Computed values

## elpasolite Cs2NaHoCl6
r²SCAN and r²SCAN+rVV10 results
static permittivity: 7.2

## SrCa3Sn6Ge2P8 (R-3m)
r2SCAN results
mean surface energy of the equilibrium shape: 0.28 J/m²
share of the equilibrium shape on its main form of face: 52 %
flatness of the equilibrium shape: 2.14
elongation of the equilibrium shape: 1
sphericity of the equilibrium shape: 0.77
formation energy of a 5 nm particle: -0.496 eV per atom

## KRh2P2 (potassium rhodium phosphide) (I4/mmm)
HISS results
density of states within about 0.2 eV of the Fermi level: 0.198 states/eV per atom

## Ho-Rh-Ga compound Ho3Rh3Ga8 (Immm)
r2SCAN results
volume: 17.6 Å³/atom

## Bi2PdZrO6 (bismuth palladium zirconium oxide) (C2), point defect O_{i}
HSE06 results
remark: further charges may be stable
transition level above valence band (0/-1): 0.50 eV
transition level below conduction band (0/-1): 2.12 eV
transition level above valence band (-1/-2): 0.80 eV
transition level below conduction band (-1/-2): 1.82 eV

## wurtzite aluminum phosphide, +1.6% biaxial strain parallel to (0001)
PET-OMat-S (machine-learned potential) results
mean lattice thermal conductivity at 300 K: 73.94 W/(m K)
lattice thermal conductivity across the c axis at 300 K: 74.92 W/(m K)
lattice thermal conductivity along the c axis at 300 K: 71.97 W/(m K)
mean lattice thermal conductivity at 300 K with a single isotope of each element: 73.94 W/(m K)
experimental value: unstrained AlP (zincblende, F-43m): thermal conductivity = 0.9 W/(cm K), thermal conductivity = 90 W/(m K) (298 K)

## amorphous Ge16Se57S27
r²SCAN+rVV10 results
remark: a learned potential made the glass
harmonic heat capacity (100 K): 0.241 J/(g K)
harmonic heat capacity (150 K): 0.295 J/(g K)
harmonic heat capacity (200 K): 0.325 J/(g K)
harmonic heat capacity (250 K): 0.342 J/(g K)
harmonic heat capacity (300 K): 0.353 J/(g K)
harmonic heat capacity (400 K): 0.365 J/(g K)

## InAlSb2 (indium aluminum antimonide) (R3m)
PBEsol results
remark: without LO-TO splitting
top optical phonon: 314 cm-1

## hexagonal La2O3 (P-3m1), N on O's site next to interstitial H
HSE06 results
remark: the host may rearrange around N_O–H_i(+6); N_O–H_i(+6) may not be converged; N_O–H_i(+5) may not be converged
transition level above valence band (+6/+5): 0.92 eV
transition level below conduction band (+6/+5): 4.39 eV

## Cu-Ti-Sn compound Cu2TiSn (P63/mmc)
r2SCAN results
calculated band gap with spin-orbit coupling: 0.00 eV

## Pt-Cu compound Pt5Cu (P-6m2)
optB88-vdW results
density of states within about 0.2 eV of the Fermi level: 1.311 states/eV per atom

## YIn2Sn (P4/mmm)
r2SCAN results
width of hyperbolic range: 0.00 eV
mean interband ε2 from 800 to 2500 nm: 45

## SrMg4S5 (strontium magnesium sulfide) (C2/m)
r2SCAN results
mean electron mass: 0.52 m_e

## CaZnFe(AsO4)2(O2) (P-1), (112) facet, a half-occupied layer of Ca termination above O, from the bulk band edges
r²SCAN+U results
surface electron affinity: 7.06 eV

## Zr-Co-Sn compound Zr6CoSn2 (P-62m)
r2SCAN results
unscreened plasma energy of free electrons: 3.78 eV
least unscreened plasma energy over polarisations: 2.08 eV
lowest plasmon: 16.39 eV
sunlight absorbed by an opaque piece: 45 %
daylight through a 10 nm film: 28 %
width of hyperbolic range: 0.00 eV

## Y-Ir-In compound YIr4In (F-43m), at the lattice parameters of YNi4In
PBEsol results
density of states within about 0.2 eV of the Fermi level: 0.726 states/eV per atom
Drude plasma energy (mean over directions): 4.064 eV
resistivity times mean free path, ρλ (mean over directions): 10.76 10⁻¹⁶ Ω m²

## Ca3Ga4O9 (calcium gallium oxide) (Cmm2)
r2SCAN results
remark: signs depend on the cell's orientation
piezoelectric strain coefficient (d15): -3.0 pC/N
piezoelectric strain coefficient (d24): -8.6 pC/N
piezoelectric strain coefficient (d31): -1.4 pC/N
piezoelectric strain coefficient (d32): -0.7 pC/N
piezoelectric strain coefficient (d33): 0.6 pC/N

## CdHg4Zn3S8 (P3m1)
WC results
remark: doubtful: it includes the strain energy of another functional's geometry
energy of formation: -0.43 eV/atom

## Ag2NiSnO4 (silver nickel tin oxide) (P2/m)
r²SCAN+U results
volume: 13.2 Å³/atom

## La6Mg23C (lanthanum magnesium carbide) (Fm-3m)
r2SCAN results
absorption of a small sphere in water (400 to 700 nm): 16 μm²/μm³
absorption of a small sphere in water (700 to 1350 nm): 3.5 μm²/μm³

## La3SiBr3 (I4132)
r²SCAN+rVV10 results
remark: metallic, and in good metals electrons carry most of the heat
bulk over shear modulus: 1.82
longitudinal sound speed: 3.48 km/s
transverse sound speed: 1.96 km/s
mean sound speed: 2.18 km/s
Debye temperature: 204 K
minimum lattice thermal conductivity: 0.41 W/(m K)

## Sr3Fe2TiO9 (strontium iron titanium oxide) (P-3m1)
r²SCAN+U results
interband ε2 (0.5 eV): 13
interband ε2 (0.75 eV): 7.4
interband ε2 (1 eV): 10
interband ε2 (1.25 eV): 9.2
interband ε2 (1.5 eV): 6.6
interband ε2 (2 eV): 2.7

## Ca-Ni-Pd compound Ca2NiPd2 (Immm)
r2SCAN results
elastic constant (C11): 146 GPa
elastic constant (C12): 77.3 GPa
elastic constant (C13): 37.7 GPa
elastic constant (C22): 147 GPa
elastic constant (C23): 39.0 GPa
elastic constant (C33): 119 GPa

## Sc-Ag-Zn compound Sc6AgZn5 (Cmmm)
r2SCAN results
permittivity at 633 nm (ε1): 0.88
permittivity at 633 nm (ε2): 15